First-principles data

Formula; Space group; System; Method; Remark; Result
PrMn2Si2; I4/mmm, No. 139; -; r²SCAN; 4f moments left out; net magnetic moment 0.0 μB per atom
TiIrZnAl; F-43m, No. 216; conduction electrons; HSE06 + spin-orbit coupling; -; "Seebeck coefficient at 300 K (doping 1e+18 per cm³) -633 μV/K; Seebeck coefficient at 300 K (doping 1e+19 per cm³) -435 μV/K; Seebeck coefficient at 300 K (doping 1e+20 per cm³) -242 μV/K; Seebeck coefficient at 300 K (doping 1e+21 per cm³) -90 μV/K"
CaRu2Si2; I4/mmm; -; r²SCAN; -; bulk modulus 125 GPa
C11H18Cl3N2NbO2; P-1; -; r²SCAN+rVV10; -; "electrons per atom (filled shells, C 2p) 2.9; band centre from the valence band top (filled shells, C 2p) -5.90 eV; electrons per atom (filled shells, O 2p) 4.2; band centre from the valence band top (filled shells, O 2p) -6.03 eV; electrons per atom (filled shells, Cl 3p) 5.5; band centre from the valence band top (filled shells, Cl 3p) -3.26 eV"
ordered Ga0.75Al0.25P; I-42m, No. 121; magnesium at the aluminum position, in the growth that favours it most; r²SCAN with HSE06 band edges; -; "formation energy with Fermi level at valence band top (charge 0) 1.60 eV; formation energy with Fermi level at valence band top (charge -1) 1.67 eV"
K4Br2ClF; Imma; -; r²SCAN+rVV10; -; "mean Bader charge (K) 0.85 e; mean Bader charge (Br) -0.83 e; mean Bader charge (Cl) -0.84 e; mean Bader charge (F) -0.89 e"
Ba2Ti3Ir4O18; P2_1/c, No. 14; -; r²SCAN; -; volume 12 Å³ per atom
SrAl4O7; Pmn21; -; r²SCAN; -; "electron density of states mass 0.43 m_e; effective density of conduction states at 300 K 7.1e+18 per cm³; distance to the next conduction band 1.03 eV; hole mass 8.2 m_e; hole density of states mass 9.6 m_e; effective density of valence states at 300 K 7.5e+20 per cm³"
amorphous (Ta2O5)0.538(TiO2)0.462; -; -; r²SCAN+rVV10; a learned potential made the glass; "density 6.697 g/cm³; Young's modulus 94.292 GPa; mean coordination of the cations 5.683; mean bond length 1.956 Å; formation energy -3.087 eV/atom"
beta-mercury tetraborate; -; -; r²SCAN; -; "electrons per atom (filled shells, Hg 5d) 10; band centre from the valence band top (filled shells, Hg 5d) -4.71 eV; electrons per atom (filled shells, B 2p) 1.1; band centre from the valence band top (filled shells, B 2p) -6.00 eV; electrons per atom (filled shells, O 2p) 4.9; band centre from the valence band top (filled shells, O 2p) -3.55 eV"
barium ditelluride (BaTe2); I4/mcm, No. 140; -; r²SCAN+rVV10; -; "energy above hull 0.0 meV/atom; cohesive energy 3.84 eV/atom; density 5.63 g/cm³; formation energy with spin-orbit coupling -1.427 eV/atom"
Ga2UCl6; P2_1/c, No. 14; -; r²SCAN+U; -; "energy above hull 131 meV/atom; density 3.48 g/cm³"
LiErSn; P6_3mc, No. 186; -; r²SCAN; -; "elastic constant (C11) 122 GPa; elastic constant (C12) 26.8 GPa; elastic constant (C13) 32.6 GPa; elastic constant (C33) 104 GPa; elastic constant (C44) 54.0 GPa"
Ba2MgSeO6; Fm-3m, No. 225; -; r²SCAN; -; "nearest neighbours (Se–O) 1.83 Å; nearest neighbours (Mg–O) 2.15 Å; nearest neighbours (Ba–O) 2.82 Å"
In2Ga2AlP5; R3m; -; PET-MAD-S 1.6 (machine-learned potential); -; lowest optical phonon at the zone centre (negative if imaginary) 42.69 cm⁻¹
rock-salt SnTe; Fm-3m; -; HSE06 + spin-orbit coupling; -; "undoped Seebeck coefficient with scattering by density of states (300 K) 139 μV/K; undoped Seebeck coefficient with scattering by density of states (600 K) 96 μV/K; undoped Seebeck coefficient with scattering by density of states (900 K) 77 μV/K"